DFT results

Compound; Space group; Method; Total spin moment [μB per formula unit]
CaY₂CF₄; P-3m1, no. 164; r2SCAN; 0.00